Simulation summary

MnO8Ta2Zn2 (space group C2/c)
functional: r2SCAN+U
conduction-band density-of-states effective mass: 8.2 m0
Nc at 300 K: 5.9e+20 cm⁻³
energy difference from the first conduction band to the next with the same spin: 0.01 eV
hole mass: 15 m0
density of states effective mass of holes: 11 m0
300 K effective density of valence-band states NV: 9.1e+20 cm⁻³

As2HgNa4 (space group R-3m)
functional: r2SCAN+rVV10
conduction-band density-of-states effective mass: 0.23 m0
Nc at 300 K: 2.8e+18 cm⁻³
E_CB2 − E_CB1: 2.11 eV
hole mass: 1.2 m0
density of states effective mass of holes: 2.9 m0
300 K effective density of valence-band states NV: 1.3e+20 cm⁻³